Calculated properties

AgSi2SbAs2 (space group Cmc21) by HSE06+D3 -> energy of formation 0.10 eV per atom
MgGe3S2Se2 (space group R-3m) by LDA (remark: doubtful: it includes the strain energy of another functional's geometry) -> energy of formation -0.55 eV per atom
K2CaSnO4 (space group P2/m) by MACE-MPA-0+D3(BJ) (machine-learned potential) -> energy of formation -2.21 eV per atom
CaHfTi2O7 (space group P-1) by r2SCAN -> energy of formation -3.52 eV per atom